Computed values

Calculations on orthorhombic Ca4BiNTe [Cmcm] with r2SCAN with spin–orbit coupling (remark: The undoped crystal's own electrons and holes change the coefficient by 10 μV/K or more up to 10¹⁸ per cm³ at 900 K, and the second set's often at heavier doping and lower temperature too. Those values hang on the gap, and on giving electrons and holes the same relaxation time. r2SCAN usually makes a gap too narrow. HSE06 gives these bands a gap of 0.87 eV) yield an intrinsic Seebeck coefficient at 300 K of 58 uV/K, an intrinsic Seebeck coefficient at 600 K of -5 uV/K and an intrinsic Seebeck coefficient at 900 K of -16 uV/K.
With r2SCAN with spin–orbit coupling, we obtain for laffittite (AgHgAsS3) an intrinsic Seebeck coefficient at 900 K of -574 uV/K.
With r2SCAN with spin–orbit coupling, we obtain for CuAu-I In0.5Al0.5As an intrinsic Seebeck coefficient at 600 K of -671 uV/K and an intrinsic Seebeck coefficient at 900 K of -433 uV/K.
Calculations on monoclinic AuAsO3 [C2/m] with HSE06 with spin–orbit coupling yield an intrinsic Seebeck coefficient at 300 K of -208 uV/K, an intrinsic Seebeck coefficient at 600 K of -124 uV/K and an intrinsic Seebeck coefficient at 900 K of -97 uV/K.
Calculations on orthorhombic Ba2Ge [Pnma] with r2SCAN with spin–orbit coupling (remark: The undoped crystal's own electrons and holes change the coefficient by 10 μV/K or more up to 10¹⁸ per cm³ at 300 K, up to 10¹⁹ at 600 K and up to 10²⁰ at 900 K, and the second set's often at heavier doping and lower temperature too. Those values, of which some even have their sign reversed, hang on the gap, and on giving electrons and holes the same relaxation time. r2SCAN usually makes a gap too narrow. HSE06 gives these bands a gap of 0.33 eV) yield a Seebeck coefficient along c at zero doping and T = 300 K of -94 uV/K.
With r2SCAN with spin–orbit coupling, we obtain for hexagonal Ru2B3 [P63/mmc] (remark: The undoped crystal's own electrons and holes change the coefficient by 10 μV/K or more up to 10²¹ per cm³ at 300 K, up to 10²¹ at 600 K and up to 10²¹ at 900 K, and the second set's often at heavier doping and lower temperature too. Those values hang on the overlap, and on giving electrons and holes the same relaxation time. r2SCAN can close a real gap) an intrinsic Seebeck coefficient at 300 K of 2 uV/K.
Calculations on monoclinic CdZn2Se3 [Cc] with r2SCAN with spin–orbit coupling yield an intrinsic Seebeck coefficient at 900 K of -573 uV/K.
With r2SCAN with spin–orbit coupling, we obtain for orthorhombic Rb2As3 [Fmmm] (remark: The undoped crystal's own electrons and holes change the coefficient by 10 μV/K or more up to 10¹⁸ per cm³ at 600 K and up to 10¹⁹ at 900 K, and the second set's often at heavier doping and lower temperature too. Those values hang on the gap, and on giving electrons and holes the same relaxation time. r2SCAN usually makes a gap too narrow. HSE06 gives these bands a gap of 0.93 eV) an intrinsic Seebeck coefficient at 600 K of 125 uV/K and an intrinsic Seebeck coefficient at 900 K of 117 uV/K.
With r2SCAN with spin–orbit coupling, we obtain for tetragonal AgBi2CuO2Se2 [P-4m2] (remark: The undoped crystal's own electrons and holes change the coefficient by 10 μV/K or more up to 10¹⁹ per cm³ at 600 K and up to 10²⁰ at 900 K, and the second set's often at heavier doping and lower temperature too. Those values, of which some even have their sign reversed, hang on the gap, and on giving electrons and holes the same relaxation time. r2SCAN usually makes a gap too narrow. HSE06 gives these bands a gap of 0.83 eV) an intrinsic Seebeck coefficient at 300 K of -273 uV/K, an intrinsic Seebeck coefficient at 600 K of -174 uV/K and an intrinsic Seebeck coefficient at 900 K of -145 uV/K.
With HSE06 with spin–orbit coupling, we obtain for monoclinic BeAs2 [C2/c] an intrinsic Seebeck coefficient at 600 K of 32 uV/K and an intrinsic Seebeck coefficient at 900 K of 16 uV/K.
Calculations on BaSrMgBi2 [Cmc21] with HSE06 with spin–orbit coupling yield an intrinsic Seebeck coefficient at 600 K of -21 uV/K and an intrinsic Seebeck coefficient at 900 K of -35 uV/K.
With r2SCAN with spin–orbit coupling, we obtain for rhombohedral AgAu3S2 [R-3m] an undoped thermopower at 900 K with ∇T along a of -486 uV/K and a Seebeck coefficient along c at zero doping and T = 900 K of -811 uV/K.
With r2SCAN with spin–orbit coupling, we obtain for rhombohedral CuInS2 [R3m] (remark: The undoped crystal's own electrons and holes change the coefficient by 10 μV/K or more up to 10²⁰ per cm³ at 300 K, up to 10²⁰ at 600 K and up to 10²¹ at 900 K, and the second set's often at heavier doping and lower temperature too. Those values, of which some even have their sign reversed, hang on the overlap, and on giving electrons and holes the same relaxation time. r2SCAN can close a real gap. HSE06 gives these bands a gap of 0.02 eV) an undoped thermopower at 300 K with ∇T along a of -7 uV/K, an undoped thermopower at 600 K with ∇T along a of 12 uV/K, an undoped thermopower at 900 K with ∇T along a of 18 uV/K, a Seebeck coefficient along c at zero doping and T = 300 K of -130 uV/K, a Seebeck coefficient along c at zero doping and T = 600 K of -126 uV/K and a Seebeck coefficient along c at zero doping and T = 900 K of -121 uV/K.